Calculated properties

formula & space group & system & theory & remark & magnetic moment [Bohr magnetons per atom] \\
\hline
Mo1 S2 & P63/mmc & - & LDA & - & 0.00 \\
Ba2AuUS5 & Cmc21 & - & r2SCAN+rVV10 & - & 0.15 \\
HgCoPu2O8 & Cmmm & - & r2SCAN+U & - & 0.00 \\
tolbachite (CuCl2) & C2/m & - & r2SCAN+D4 & in its own antiferromagnetic order & 0.00 \\
Br2 Co1 F2 K2 & C2/m & (001) biaxial strain, ε = +2% & PBEsol+SOC & - & 0.43 \\
Ba1 Mn1 O3 & P-6m2 & - & r²SCAN & - & 0.00 \\
Li4Mn3Sn5O16 & Cm & - & r2SCAN+U & - & 0.18 \\
In2 Sn1 Ti1 & Pmn21 & - & r²SCAN & - & 0.00 \\